DFT results

(102) Br$_5$RbSn$_2$ surface (space group #140), outermost layer Sn, subsurface Br / r2SCAN+rVV10 / outer atoms move out from slab middle (Sn) -0.56 Å
(110) alpha-La$_2$O$_6$W surface, outermost layer O, subsurface 2 O, a half layer of W, La$_2$O, 2 O, O and LaO$_2$ / r2SCAN / outer atoms move out from slab middle (O) 0.07 Å
(110) Al$_2$BiLaO$_6$ surface (space group #44), outermost layer Bi$_{0.5}$O$_{1.5}$ (out of BiO$_2$), subsurface Al / r2SCAN / outer atoms move out from slab middle (Bi) 0.13 Å
Ta4WMn (space group P4/mmm), (001) surface, ending in half a plane of Mn over Ta / r2SCAN / outer atoms move out from slab middle (Mn) -0.34 Å